DFT results

K2CuAs (Cmcm, orthorhombic)
functional: HSE06
unit cell volume (Z = 4): 454.7 Å³

SrAg2F8 (I422)
functional: HSE06
conventional cell volume (Z = 2): 364.9 Å³